* MoNi3 (space group P63/mmc), neutral Mo-on-Ni antisite, 24-atom cell: HSEsol density of states within about 0.4 eV of the Fermi level 0.530 states/eV per atom
* Sc8As4S3 (space group C2/m, #12), Sc-site In (In_{Sc}) (next to 3 As and 2 S), In doping level: 12.5%: r²SCAN-L density of states within about 0.4 eV of the Fermi level 0.378 states/eV per atom
* Hf5Zr2C7 (space group I4/mmm), N substituting for C (next to 2 Hf and 4 Zr), 14.3% N: HISS density of states within about 0.4 eV of the Fermi level 0.094 states/eV per atom
* Mg2RhAl3 (space group R-3m, #166): optB86b-vdW density of states within about 0.4 eV of the Fermi level 0.358 states/eV per atom
* Mg4CuGa (space group C2/c, #15): DFT-r2SCAN density of states within about 0.4 eV of the Fermi level 0.366 states/eV per atom
* Fe2Co2Pd4As3P (space group Fmm2, #42), [010], [001] shear strain component = +1.2%: BEEF-vdW density of states within about 0.4 eV of the Fermi level 0.825 states/eV per atom
* La2Pt8NiPd (space group P-6m2, #187): LAK density of states within about 0.4 eV of the Fermi level 0.676 states/eV per atom
* MoPt7 (space group I4/mmm, #139), neutral Pt vacancy defect (Vac_{Pt}) (next to 12 Pt), supercell of 40 atoms: optB88-vdW density of states within about 0.4 eV of the Fermi level 1.157 states/eV per atom
* AlBNSb (space group P3m1, #156): r²SCAN+rVV10 density of states within about 0.4 eV of the Fermi level 0.226 states/eV per atom
* enargite-type Cu3SbS4, Cu-site Mg (Mg_{Cu}) (site 1 of 2), 1-in-12 replacement: DFT (LDA) density of states within about 0.4 eV of the Fermi level 0.339 states/eV per atom
* ZrCu4Zn (space group F-43m), neutral Zr vacancy, 24-atom cell: WC density of states within about 0.4 eV of the Fermi level 0.491 states/eV per atom
* HfMo3Se2Te6 (space group P3m1): BEEF-vdW density of states within about 0.4 eV of the Fermi level 0.284 states/eV per atom
* Zr3V3Au2 (space group R32, #155): SCAN+rVV10 density of states within about 0.4 eV of the Fermi level 0.895 states/eV per atom
* Mg2HfZrRh4 (space group P4/mmm), Ta substituting for Hf, 1 in 4: OFR2 density of states within about 0.4 eV of the Fermi level 0.370 states/eV per atom
* CrIr2 (space group Fmmm, #69): MS-B86bl density of states within about 0.4 eV of the Fermi level 0.904 states/eV per atom
* Mg4ZrNb3N8 (space group R-3m), neutral Nb vacancy, 32-atom cell: r²SCAN+SOC density of states within about 0.4 eV of the Fermi level 0.154 states/eV per atom
* IrGe4 (space group P3121): r²SCAN+SOC density of states within about 0.4 eV of the Fermi level 0.213 states/eV per atom
* Al6N3P2As (space group Pmm2): TPSS density of states within about 0.4 eV of the Fermi level 0.143 states/eV per atom
* TaSn2SSe5 (space group P3m1, #156): r²SCAN+rVV10 density of states within about 0.4 eV of the Fermi level 0.233 states/eV per atom
* GeSi5C5Sn (space group P3m1), at 20 GPa: DFT-HSE06 density of states within about 0.4 eV of the Fermi level 0.097 states/eV per atom
* BaSc2Pt2 (space group I4/mmm, #139): SG4 density of states within about 0.4 eV of the Fermi level 0.833 states/eV per atom
* CoRhAg14 (space group Cmmm): DFT-r2SCAN density of states within about 0.4 eV of the Fermi level 0.337 states/eV per atom, spin polarisation near the Fermi level -4.33 %, largest spin moment on one atom 1.982 μB
* Co5Pt3Pd2 (space group P4/mmm, #123), Co-site Fe (Fe_{Co}) (next to 4 Co and 8 Pt), Fe doping level: 20%: DFT (LDA) density of states within about 0.4 eV of the Fermi level 1.168 states/eV per atom, spin polarisation near the Fermi level -59.80 %, net spin moment of the cell 12.01 μB, largest spin moment on one atom 2.791 μB
* Hf3SSe3Te2 (space group P3m1), neutral Te vacancy (site 1 of 2), 36-atom cell: HSE06+D3(BJ) density of states within about 0.4 eV of the Fermi level 0.180 states/eV per atom